With rev-vdW-DF2, we obtain for a sheet of CuSnO2 [P4mm] (1 layer) (remark: doubtful) a cleavage energy E$_{cl}$ of 0.28 J/m2.
With MACE-MPA-0+D3(BJ) (machine-learned potential), we obtain for an atomically thin sheet of GaS (gallium monosulfide) [R-3m] (1 monolayer) a cleavage energy E$_{cl}$ of 0.31 J/m2.
Calculations on an atomically thin sheet of 3R-gallium monoselenide (3-layer stack) with r2SCAN+D3(BJ) yield a cleavage energy E$_{cl}$ of 0.26 J/m2.
Calculations on a sheet of ZrSe3 [P21/m] (2 layers) with PBE+D3(BJ) yield a cleavage energy E$_{cl}$ of 0.45 J/m2.
Calculations on a sheet of GeCr2SiTe6 [R3] (4 layers) with MACE-MPA-0+D3(BJ) (machine-learned potential) yield a cleavage energy E$_{cl}$ of 0.47 J/m2.
With PBE+D3(BJ), we obtain for an atomically thin sheet of Janus SnSSe [P3m1] (2-layer stack) a cleavage energy E$_{cl}$ of 0.36 J/m2.
Calculations on an atomically thin sheet of Ge$_{2}$Al$_{2}$Se$_{5}$ [P-3m1] (1 monolayer) with rVV10 yield a cleavage energy E$_{cl}$ of 0.34 J/m2.
With PBEsol+D3(BJ), we obtain for an atomically thin sheet of Ga$_{2}$SeS [P-3m1] (3-layer stack) a cleavage energy E$_{cl}$ of 0.47 J/m2.
Calculations on an atomically thin sheet of W$_{2}$S$_{3}$Se [Cm] (3-layer stack) with r2SCAN+rVV10 (remark: doubtful: it includes the strain energy of another functional's geometry) yield a cleavage energy E$_{cl}$ of 0.37 J/m2.
Calculations on an atomically thin sheet of InGaSSe [Cm] (2-layer stack) with PET-MAD-S 1.6+D3(BJ) (machine-learned potential) yield a cleavage energy E$_{cl}$ of 0.30 J/m2.
Calculations on a sheet of BN [Fmm2] (4 layers) with r2SCAN+rVV10 yield a cleavage energy E$_{cl}$ of 0.40 J/m2.
With PET-OMAD-S+D3(BJ) (machine-learned potential), we obtain for an atomically thin sheet of HfTe$_{5}$ (hafnium pentatelluride) [Cmcm] (2-layer stack) a cleavage energy E$_{cl}$ of 0.63 J/m2.
With PBE+D3(BJ), we obtain for an atomically thin sheet of HfSeS [Cm] (2-layer stack) a cleavage energy E$_{cl}$ of 0.42 J/m2.
Calculations on an atomically thin sheet of WMo$_{2}$S$_{3}$Se$_{3}$ [Cm] (2-layer stack) with PET-OMAD-S+D3(BJ) (machine-learned potential) yield a cleavage energy E$_{cl}$ of 0.89 J/m2.
Calculations on an atomically thin sheet of PbZrBr$_{6}$ [P312] (3-layer stack) with SevenNet-0+D3(BJ) (machine-learned potential) yield a cleavage energy E$_{cl}$ of 0.18 J/m2.
Calculations on a sheet of As2Se3 [P21/c] (2 layers) with SevenNet-0+D3(BJ) (machine-learned potential) yield a cleavage energy E$_{cl}$ of 0.45 J/m2.